First-principles data

Formula  Space group  Theory  Result
In₄Ni₄BiSb₃  P4̄3m, no. 215  HSE06  unit cell volume 243.3 Å³; number of formula units Z 1; volume per atom 20.28 Å³
Nb₃WSi₂C₆  P3m1, no. 156  MACE-MPA-0 (machine-learned potential)  volume of the unit cell 152.9 Å³; number of formula units Z 1
Ru₃B₂  P6̄2m, no. 189  r2SCAN  unit-cell volume 379.8 Å³; number of atoms in the cell 35
VMoSe₅  I4mm, no. 107  PBE  volume of the conventional unit cell (Z = 2) 512.7 Å³
Sr16ErSc15O40  Cm  r2SCAN  unit cell volume (Z = 2) 2098 Å³
ZrTaC₂  P2/m, no. 10  MACE-MPA-0 (machine-learned potential)  unit-cell volume (12 atoms) 144.3 Å³; volume per atom 12.03 Å³
In₂Al₄N₃P₃  Cm, no. 8  PET-MAD-S 1.6 (machine-learned potential)  unit cell volume 396.5 Å³; number of formula units Z 2
Zr₃TiO₈  I4̄2m, no. 121  r2SCAN  unit-cell volume 265.9 Å³; number of formula units Z 2
MnPdHg  P21/m  r2SCAN  conventional cell volume (6 atoms) 107.3 Å³
LuScGa₄S₈  C2/m, no. 12  r2SCAN  unit cell volume (28 atoms) 577.3 Å³
Ir₄GaGe₃  Pm, no. 6  r2SCAN  cell volume (Z = 1) 125.7 Å³
Lu2ScInN4  I-4m2  PET-MAD-S 1.6+D3(BJ) (machine-learned potential)  unit cell volume 198.9 Å³; number of atoms in the cell 16
InGaAl4P2Sb4  Cm  rev-vdW-DF2  cell volume V (24 atoms) 662.9 Å³
SnS₂  Pna2₁, no. 33  LDA  volume of the unit cell (12 atoms) 302.3 Å³
SrMg4  Fmmm  HSE06  volume of the conventional unit cell (Z = 4) 602.9 Å³; volume per atom 30.15 Å³
Ti₃Pt₂Bi₂  I4/mmm, no. 139  r²SCAN+rVV10  cell volume V (Z = 2) 281.7 Å³